Calculated properties

crystalline Ta3Ir on amorphous HfO2 with 4.5 O/nm² between them
functional: r2SCAN meta-GGA
remark: a learned potential made the glass
vacuum work function of the electrode cleaved from the insulator: 4.918 eV
W_sep (unrelaxed): 3.205 J/m2

interface between Mo3Nb and a-Al2O3
functional: r2SCAN meta-GGA
remark: a learned potential made the glass
vacuum work function of the electrode cleaved from the insulator: 3.868 eV
W_sep (unrelaxed): 2.482 J/m2

interface between Hf3Al and a-ZrO2
functional: r2SCAN meta-GGA
remark: a learned potential made the glass
vacuum work function of the electrode cleaved from the insulator: 3.60 eV
W_sep (unrelaxed): 4.15 J/m2

Pt3Ru on amorphous Al2O3
functional: r2SCAN meta-GGA
remark: a learned potential made the glass
vacuum work function of the electrode cleaved from the insulator: 5.211 eV
W_sep (unrelaxed): 1.267 J/m2

interface between largely disordered SrTa and a-ZrO2, with 7 interfacial O atoms per nm²
functional: r2SCAN meta-GGA
remark: a learned potential made the glass
vacuum work function of the electrode cleaved from the insulator: 2.905 eV

largely disordered TaTl on amorphous HfO2 with 7 O/nm² between them
functional: r2SCAN meta-GGA
remark: a learned potential made the glass
vacuum work function of the electrode cleaved from the insulator: 5.094 eV